Calculated properties

Task: estimate the LDA (VWN) result for CsCl-type NpAs (Pm-3m).
Answer: net moment 3.84 μB per formula unit

Q: What does HSE06+D3 give for orthorhombic CuSnO2 (Imma, No. 74) (remark: not the ground state)?
A: The net moment is 1.0 μB per formula unit.

Q: What does DFT (r2SCAN) give for rhombohedral NaDyO2 (R-3m, No. 166) (remark: 4f moments left out)?
A: The net moment is 0.00 μB per formula unit.

Task: estimate the HSEsol result for hexagonal CrSe (P6_3/mmc, No. 194).
Answer: net moment 0.00 μB per formula unit

Task: estimate the DFT (r2SCAN) result for orthorhombic RbSrB3O6 (C222_1, No. 20).
Answer: net moment 0.00 μB per formula unit

Q: What does DFT (r2SCAN) give for cubic Cs2PdF6 (Fm-3m, No. 225)?
A: The net moment is 0.00 μB per formula unit.

Task: estimate the DFT (r2SCAN) result for orthorhombic TaO(AsO4) (Pca2_1, No. 29).
Answer: net moment 0.00 μB per formula unit

Q: What does DFT (PBEsol) give for monoclinic MgMnIn4Se7S (Cm, No. 8) (remark: doubtful; another spin order may be lower)?
A: The net moment is 4.84 μB per formula unit.

Task: estimate the DFT (r2SCAN) result for rhombohedral BiCu3S3 (R3m, No. 160).
Answer: net moment 0.00 μB per formula unit

Task: estimate the r2SCAN+rVV10 result for cubic PuAs (Fm-3m, No. 225).
Answer: net moment 0.00 μB per formula unit

Task: estimate the DFT (PBEsol) result for monoclinic Pb12O17 (P2/m, No. 10).
Answer: net moment 0.00 μB per formula unit

Task: estimate the DFT (r2SCAN) result for trigonal CsBa2InPa2O9 (P3m1, No. 156).
Answer: net moment 0.00 μB per formula unit

Task: estimate the TM result for tetragonal Zn3FeS4 (I-42m, No. 121) (remark: another spin order may be lower).
Answer: net moment 4.0 μB per formula unit

Q: What does DFT (r2SCAN) give for tetragonal ZrFeBC (P4/nmm, No. 129)?
A: The net moment is 0.00 μB per formula unit.

Q: What does SOGGA give for tetragonal Fe2KSe2 (I4/mmm, No. 139) (remark: other calculations of this phase find no net moment)?
A: The net moment is 5.80 μB per formula unit.

Task: estimate the DFT (r2SCAN) result for FeRhAl2 (I4/mmm).
Answer: net moment 0.00 μB per formula unit

Q: What does r2SCAN+rVV10 give for rhombohedral RbSnI3 (R3c, No. 161)?
A: The net moment is 0.00 μB per formula unit.

Task: estimate the DFT (PBEsol) result for tetragonal Fe2Ni9Si (P4/mmm, No. 123) (remark: another spin order may be lower).
Answer: net moment 9.90 μB per formula unit

Q: What does DFT (PBE) give for tetragonal FePtCo6 (P4/mmm, No. 123) (remark: another spin order may be lower)?
A: The net moment is 13.08 μB per formula unit.

Task: estimate the DFT (r2SCAN) result for hexagonal WOs9 (P6_3/mmc, No. 194).
Answer: net moment 0.00 μB per formula unit

Task: estimate the rVV10 result for monoclinic NpSeO5 (P2_1/m, No. 11) (remark: other calculations of this phase find no net moment).
Answer: net moment 1.00 μB per formula unit

Task: estimate the DFT (r2SCAN) result for cubic Mg3Nd (Fm-3m, No. 225) (remark: other calculations of this phase find no net moment).
Answer: net moment 3.71 μB per formula unit

Task: estimate the hybrid DFT (HSE06) result for CdCrSn (P4/nmm).
Answer: net moment 0.00 μB per formula unit

Q: What does DFT (r2SCAN) give for Rb3K(BF4)4 (P21/m)?
A: The net moment is 0.00 μB per formula unit.

Q: What does r2SCAN+rVV10 give for HfSiTe3 (Pnma)?
A: The net moment is 0.00 μB per formula unit.

Task: estimate the DFT (PBE) result for Cs3Tl2In (C2/m).
Answer: net moment 0.00 μB per formula unit

Task: estimate the DFT (r2SCAN) result for orthorhombic YBC (Cmcm, No. 63).
Answer: net moment 0.00 μB per formula unit

Task: estimate the r2SCAN+rVV10 result for triclinic Ti2VMoTe5 (P-1, No. 2).
Answer: net moment 0.26 μB per formula unit

Q: What does r2SCAN+rVV10 give for trigonal YSiI (P-3m1, No. 164)?
A: The net moment is 0.00 μB per formula unit.

Task: estimate the DFT (r2SCAN) result for MnFeCo16 (C2/m) (remark: another spin order may be lower).
Answer: net moment 35.61 μB per formula unit

Task: estimate the DFT (PBEsol) result for tetragonal Sr3Fe2O4I2 (I4/mmm, No. 139) (remark: another spin order may be lower).
Answer: net moment 6.46 μB per formula unit

Q: What does LDA (VWN) give for C15 PuPt2?
A: The net moment is 5.14 μB per formula unit.